DFT results

According to r2SCAN meta-GGA, Cu2LaY2 in P4/mbm has a density of states at the Fermi level of 1.20 per eV per atom. According to r2SCAN meta-GGA, Ca2MgNi3Ge4 in P-4m2 has a density of states at the Fermi level of 0.47 per eV per atom. According to r2SCAN meta-GGA, AlNi3Zn2 in P4/mmm has a density of states at the Fermi level of 0.46 per eV per atom. According to r2SCAN meta-GGA, Co2HfTa in Cmcm has a density of states at the Fermi level of 0.56 per eV per atom. At the r2SCAN meta-GGA level, GeNi2 in P63/mmc shows a density of states at the Fermi level of 0.60 per eV per atom. According to r2SCAN meta-GGA, BaS4Zr2 in Cmcm has a density of states at the Fermi level of 0.31 per eV per atom. According to r2SCAN meta-GGA, VRu2Zn in Cmcm has a density of states at the Fermi level of 0.69 per eV per atom. According to r2SCAN meta-GGA, Ag2Ga8Mg in C2/m has a density of states at the Fermi level of 0.31 per eV per atom. At the r2SCAN meta-GGA level, Cu4GeSn in Cmcm shows a density of states at the Fermi level of 0.33 per eV per atom. At the r2SCAN meta-GGA level, Al2FeGaHf3Rh2 in Imm2 shows a density of states at the Fermi level of 0.39 per eV per atom. According to r2SCAN meta-GGA, HfPd2Ti2 in I4/mmm has a density of states at the Fermi level of 0.63 per eV per atom. At the r2SCAN meta-GGA level, CoHfZr2 in Cmcm shows a density of states at the Fermi level of 0.79 per eV per atom. At the r2SCAN meta-GGA level, Ba3In3Mg in C2/m shows a density of states at the Fermi level of 0.94 per eV per atom. According to r2SCAN meta-GGA, CaPdTe in P63mc has a density of states at the Fermi level of 0.004 per eV per atom. At the r2SCAN meta-GGA level, Y2NiSi3 in Fmmm shows a density of states at the Fermi level of 0.43 per eV per atom. At the r2SCAN meta-GGA level, Pu2S5U in Pnma shows a density of states at the Fermi level of 0.34 per eV per atom. According to r2SCAN meta-GGA, Fe6Si6Y in P6/mmm has a density of states at the Fermi level of 0.34 per eV per atom. According to r2SCAN meta-GGA, Au3NiTi8 in P4/mmm has a density of states at the Fermi level of 0.49 per eV per atom. At the r2SCAN meta-GGA level, AgLaSi in Immm shows a density of states at the Fermi level of 0.20 per eV per atom. According to r2SCAN meta-GGA, FeRh3Ti8 in P4/mmm has a density of states at the Fermi level of 0.55 per eV per atom. At the r²SCAN+U level, F4Hg2Pu in C2/m shows a density of states at the Fermi level of 0.64 per eV per atom. At the r2SCAN meta-GGA level, AlC2GeTa4 in P-6m2 shows a density of states at the Fermi level of 0.33 per eV per atom. At the r2SCAN meta-GGA level, BaMg5Si2 in Immm shows a density of states at the Fermi level of 0.22 per eV per atom. According to r2SCAN meta-GGA, Hf2Nb2Rh in I4/mmm has a density of states at the Fermi level of 0.94 per eV per atom.